Simulation summary

EAM (force field) gives tetragonal PtPdFe<sub>3</sub> (No. 107) a cell volume V of 124.1 Å³ and a number of atoms in the cell of 10.

DFT-HSE06 predicts that Mg3HgZnS5 (R3m) has a cell volume V (hexagonal axes) of 681.8 Å³ and a number of atoms in the cell of 30.

DFT-r2SCAN predicts that rhombohedral La<sub>2</sub>Co<sub>3</sub>Ga (No. 166) has a cell volume V (hexagonal axes) of 303.9 Å³ and a number of formula units Z of 3.

DFT-r2SCAN predicts that rhombohedral Hf<sub>2</sub>CS (No. 166) has a cell volume V (hexagonal axes, 12 atoms) of 180.7 Å³.

DFT-PBE gives rhombohedral K<sub>4</sub>ZnPAs (No. 160) a cell volume V (hexagonal axes) of 760.3 Å³ and a number of formula units Z of 3.

DFT-r2SCAN gives monoclinic BaZr<sub>2</sub>O<sub>5</sub> (No. 12) a cell volume V (Z = 6) of 732.0 Å³ and a volume per atom of 15.25 Å³.

DFT-r2SCAN gives orthorhombic BaBr<sub>2</sub> (barium bromide) (No. 61) a cell volume V of 937.2 Å³, a number of formula units Z of 8 and a volume per atom of 39.05 Å³.

DFT-PBEsol predicts that D022 titanium trialuminide (No. 139) has a cell volume V (8 atoms) of 124.6 Å³.

optB88-vdW predicts that tetragonal Pd<sub>5</sub>AgSe (No. 123) has a cell volume V of 118.3 Å³ and a number of atoms in the cell of 7.

DFT-r2SCAN predicts that tetragonal Rb<sub>3</sub>La<sub>2</sub>Ir<sub>2</sub>O<sub>12</sub> (No. 115) has a cell volume V (Z = 1) of 311.4 Å³.

r2SCAN+D4 predicts that monoclinic Zn<sub>2</sub>P<sub>2</sub>S<sub>6</sub> (zinc phosphorus trisulfide) (No. 12) has a cell volume V of 397.4 Å³, a number of atoms in the cell of 20 and a volume per atom of 19.87 Å³.

r2SCAN+rVV10 gives monoclinic AgBO<sub>2</sub> (silver metaborate) (No. 12) a cell volume V (Z = 4) of 191.6 Å³.

DFT-PBEsol predicts that MnP-type palladium monogermanide (No. 62) has a cell volume V (Z = 4) of 126.6 Å³.

vdW-DF2 predicts that VPO5 (P4/nmm) has a cell volume V (14 atoms) of 171.0 Å³ and a volume per atom of 12.22 Å³.

DFT-r2SCAN gives tetragonal Mg<sub>3</sub>NiAg<sub>2</sub> (No. 123) a cell volume V (Z = 1) of 99.66 Å³.

r2SCAN+D3(BJ) gives orthorhombic Al<sub>4</sub>B<sub>4</sub>N<sub>7</sub>As (No. 25) a cell volume V (16 atoms) of 199.4 Å³ and a volume per atom of 12.47 Å³.

DFT (LDA) predicts that rock-salt cesium bromide has a cell volume V of 346.6 Å³ and a number of atoms in the cell of 8.

r2SCAN+rVV10 predicts that Ag5RhBr12 (C2/m) has a cell volume V (Z = 2) of 947.9 Å³.

DFT-r2SCAN gives trigonal TaW<sub>30</sub>N<sub>48</sub> (No. 162) a cell volume V of 869.8 Å³, a number of formula units Z of 1 and a volume per atom of 11.01 Å³.

DFT-PBE gives CsCl-type ScCu a cell volume V (2 atoms) of 34.59 Å³ and a volume per atom of 17.29 Å³.

MACE-MPA-0 (machine-learned potential) gives SrBe2P2 (I4/mmm) a cell volume V of 170.1 Å³ and a number of atoms in the cell of 10.

DFT-r2SCAN predicts that VNiB (Pnma) has a cell volume V (Z = 4) of 112.9 Å³.

DFT-PBEsol predicts that PtTa2O6 (P42/mnm) has a cell volume V (18 atoms) of 214.1 Å³ and a volume per atom of 11.89 Å³.

DFT-PBEsol predicts that orthorhombic TaNb<sub>3</sub>As<sub>2</sub>Bi<sub>2</sub> (No. 25) has a cell volume V of 158.2 Å³, a number of formula units Z of 1 and a volume per atom of 19.78 Å³.